Computed values

InBi2Te4 (R3m, rhombohedral), R3m-type order, 10% pairs of dissimilar atoms by r2SCAN+D3(BJ) -> heat of formation -0.27 eV per atom
BaSr5Si2O10 (Fmm2, orthorhombic), under biaxial strain of -3.6% in the (001) plane, other dimensions fixed by DFT (r2SCAN) -> minimum optical phonon frequency ω_min at the Γ point (imaginary modes negative) 59.60 cm⁻¹, average high-frequency dielectric constant 3.376, mean long-wavelength refractive index 1.837
Ag2CdCl4 (C2/m), on the lattice of K2CdCl4 by DFT (PBEsol) -> effective mass of electrons 0.40 mₑ
K3Be2PaO6 (P-3m1) by r2SCAN+SOC -> bandgap (r2SCAN, SOC included) 3.45 eV
Ra3Rh(CN)3 (P63/m, hexagonal) by DFT (r2SCAN) -> N-site Vzz -3.94 ×10²¹ V/m², ηQ(N) 0.75, abs(CQ) for N 1.95 MHz, max. NQR freq. (N) 1.82 MHz
BaBe2N2 (I4/mcm, tetragonal) by hybrid DFT (HSE06) -> calculated direct gap Eg^dir 2.38 eV, calculated band gap in the presence of spin-orbit coupling 2.32 eV
CaNiIrSi2 (I-4m2, tetragonal) by DFT (r2SCAN) -> calculated band gap in the presence of spin-orbit coupling 0.00 eV
Li2BaY2Sc2Te6 (R-3m, rhombohedral) by hybrid DFT (HSE06) -> net magnetization 0.00 Bohr magnetons per atom
Ca2PbO4 (Pbam, orthorhombic), neutral v_Pb by DFT (r2SCAN) -> total magnetic moment change ΔM upon vacancy formation 0.00 μB
BiScCr2O6 (R3, rhombohedral) by hybrid DFT (HSE06) -> magnitude of the largest Cr magnetic moment within atomic spheres 2.46 μB
FrCrF6 (R-3m, rhombohedral), AFM stacking of FM (10-11) layers by hybrid DFT (HSE06) -> largest single-site spin moment (m_max) 1.019 μB
Mg2Al2Se5 (P-3m1, trigonal), Be_Al, optimal growth conditions for forming the defect by r2SCAN+rVV10 with HSE06 band edges (remark: further charges may be stable) -> formation energy (EF = Eg/2) -0.13 eV
ZnFeO(PO4) (Cc, monoclinic) by r2SCAN+U and HSE06 (remark: signs depend on the cell's orientation) -> piezoelectric coefficient d31 -1.2 pC/N, piezoelectric coefficient d32 4.8 pC/N, piezoelectric coefficient d33 -13.4 pC/N, piezoelectric coefficient d35 15.2 pC/N
K3PO4 (Pnma) by DFT (r2SCAN) -> V/N 16.8 Å3/atom
NdCuOTe (P4/nmm), holes by r2SCAN+SOC -> thermoelectric power (TEP) at 600 K with doping of 1e+18 per cubic centimetre 570 uV/K, thermoelectric power (TEP) at 600 K with doping of 1e+19 per cubic centimetre 374 uV/K, thermoelectric power (TEP) at 600 K with doping of 1e+20 per cubic centimetre 198 uV/K, thermoelectric power (TEP) at 600 K with doping of 1e+21 per cubic centimetre 82 uV/K
Sr5CaAg4Zn2 (C2/m) by DFT (r2SCAN) -> mean bond length at the Ca site for 8-fold coordination 3.279 Å, mean bond length at the Sr site for 8-fold coordination 3.356 Å
Zr3TcZn2 (P4/mmm, tetragonal) by DFT (r2SCAN) -> D(EF) 0.55 per eV per atom
CaYIrPd (F-43m) by DFT (r2SCAN) -> V/N 20.3 Å3/atom
Na2PtH2F8 (C2/m) by DFT (r2SCAN) -> effective mass of electrons 7.50 mₑ
Rb3Lu(BO3)2 (P-3m1, trigonal) by DFT (r2SCAN) -> ab-plane effective electron mass 0.66 mₑ, me* along c 0.42 mₑ
Hg2Tl7 (P-3m1) by DFT (r2SCAN) -> calculated band gap in the presence of spin-orbit coupling 0.00 eV
SrBiO2Br (Cmcm) by DFT (r2SCAN) -> K0 43 GPa
NbW2B4 (Immm) by DFT (r2SCAN) -> G-modulus 220 GPa, elastic modulus 542 GPa, negative ratio of transverse to axial strain 0.23, ρ_calc 12.1 g/cm^3, bulk modulus 337 GPa, universal anisotropy index A^U 0.18
spinel MgCr2S4, at a temperature of 300 K by DFT (r2SCAN) -> phonon frequency below which 50% of the heat is carried for a grain size of 100 nm 95 cm⁻¹, phonon frequency below which 90% of the heat is carried for a grain size of 100 nm 235 cm⁻¹